Calculated properties

| compound | symmetry | functional | result |
|---|---|---|---|
| orthorhombic SrZnOS | Pnma, No. 62 | DFT-r2SCAN | principal component of the electric field gradient at the strontium site 7.09 ×10²¹ V/m²; EFG asymmetry parameter η at the Sr site 0.61; abs(C_Q) for Sr 52.3 MHz; position of the highest-frequency peak in the strontium NQR spectrum 8.44 MHz; principal component of the electric field gradient at the zinc site -5.91 ×10²¹ V/m²; EFG asymmetry parameter η at the Zn site 0.37 |
| rhombohedral BaNi2Cu | R3m, No. 160 | DFT-r2SCAN | principal component of the electric field gradient at the barium site -17.0 ×10²¹ V/m²; EFG asymmetry parameter η at the Ba site 0.00; abs(C_Q) for Ba 96.7 MHz; position of the highest-frequency peak in the barium NQR spectrum 48.4 MHz; principal component of the electric field gradient at the copper site 7.08 ×10²¹ V/m²; EFG asymmetry parameter η at the Cu site 0.00 |
| tetragonal Ba2Mg3AlSn4 | P-4m2, No. 115 | DFT-r2SCAN | principal component of the electric field gradient at the barium site 1.84 ×10²¹ V/m²; EFG asymmetry parameter η at the Ba site 0.72; abs(C_Q) for Ba 10.5 MHz; position of the highest-frequency peak in the barium NQR spectrum 5.68 MHz; principal component of the electric field gradient at the aluminum site -0.70 ×10²¹ V/m²; EFG asymmetry parameter η at the Al site 0.00 |
| monoclinic Ba2CuP2 | C2/m, No. 12 | r2SCAN+rVV10 | principal component of the electric field gradient at the copper site 10.3 ×10²¹ V/m²; EFG asymmetry parameter η at the Cu site 0.21; abs(C_Q) for Cu 54.9 MHz; position of the highest-frequency peak in the copper NQR spectrum 27.7 MHz |